SrScF5 (space group P4/nmm); r²SCAN+rVV10; unit cell volume (14 atoms) 179.1 Å³
BaCu2Al (space group C2/m); PBEsol; volume of the unit cell (8 atoms) 177.3 Å³
AgSnF6 (space group P-1); WC (remark: doubtful: it relaxed to a cell whose proportions differ from the given one's by over 8%); unit cell volume (8 atoms) 111.1 Å³; volume per atom 13.89 Å³
LiTl2YCl6 (space group Fm-3m); r²SCAN+rVV10; unit cell volume 1049 Å³; number of atoms in the cell 40
Rb2KMn3Br9 (space group R-3m); r²SCAN+U+rVV10; unit cell volume (hexagonal axes, 45 atoms) 1365 Å³; volume per atom 30.34 Å³
Cd4AlGa3Bi4Te4 (space group R3m); SevenNet-0 (machine-learned potential); volume of the conventional unit cell (hexagonal axes) 1695 Å³; number of atoms in the cell 48
Cs2SBrF6 (space group Fm-3m); r2SCAN; unit cell volume (Z = 4) 858.6 Å³
MgHfCoGa (space group F-43m); r²SCAN-L; unit-cell volume (16 atoms) 251.0 Å³